* GaCo3FeDy [P2/m]: r²SCAN cell volume V 87.18 Å³, number of formula units Z 1
* wurtzite aluminum phosphide: PBEsol cell volume V 82.09 Å³, number of formula units Z 2
* BaSrSb2O6 [Cm]: MACE-MPA-0 (machine-learned potential) cell volume V 308.3 Å³, number of formula units Z 2
* ZrRb2Cl2I4 [C2/m]: PET-OMAD-S (machine-learned potential) cell volume V (Z = 2) 660.9 Å³
* La2InAl [P4/mmm]: WC cell volume V 114.2 Å³, number of formula units Z 1, volume per atom 28.56 Å³
* RuZrSi [P-62m]: PBEsol cell volume V 140.2 Å³, number of formula units Z 3
* MgHg3O2S2 [C2]: PBEsol cell volume V 317.3 Å³, number of atoms in the cell 16, volume per atom 19.83 Å³
* V2WTaC4 [C2/m]: HSE06 cell volume V 155.4 Å³, number of atoms in the cell 16
* Sr2Ir3Rh [R-3m]: PBEsol cell volume V (hexagonal axes) 333.8 Å³, number of formula units Z 3
* WSb2O6 [P1]: r2SCANh cell volume V (Z = 4) 510.8 Å³, volume per atom 14.19 Å³
* AlGaTeSe [P6_3mc]: r2SCAN+D4 cell volume V 222.3 Å³, number of atoms in the cell 8
* ZrHf3N2 [Amm2]: SevenNet-0 (machine-learned potential) cell volume V 189.3 Å³, number of formula units Z 2
* SnHfPb2O6 [P4/mmm]: MACE-MPA-0 (machine-learned potential) cell volume V (10 atoms) 141.5 Å³
* strontium molybdate [P4/nbm]: PBEsol cell volume V (Z = 2) 171.2 Å³, volume per atom 14.26 Å³
* ZrSr3O5 [Pmc2_1]: r²SCAN cell volume V (72 atoms) 1169 Å³
* SnGe6As2 [P-3m1]: r2SCAN+rVV10 cell volume V (9 atoms) 207.5 Å³, volume per atom 23.06 Å³
* InAu6Sb [I4/mmm]: r²SCAN cell volume V 309.3 Å³, number of atoms in the cell 16
* FeIrSrGe2 [F222]: r²SCAN cell volume V (20 atoms) 377.2 Å³, volume per atom 18.86 Å³
* In4AsSb3 [P-43m]: PBEsol cell volume V (8 atoms) 263.9 Å³, volume per atom 32.99 Å³
* SnZn4O5 [Pca2_1]: r2SCAN+rVV10 cell volume V 542.4 Å³, number of atoms in the cell 40
* orthorhombic barium digermanide: PBEsol cell volume V 693.1 Å³, number of formula units Z 8
* HfTi3Si3Ge [Pm]: PET-OMat-S (machine-learned potential) cell volume V (8 atoms) 126.7 Å³
* CsRbS2 [Imm2]: SevenNet-0 (machine-learned potential) cell volume V (8 atoms) 335.5 Å³
* Al2InScO6 [R3]: PBEsol cell volume V (hexagonal axes) 312.1 Å³, number of formula units Z 3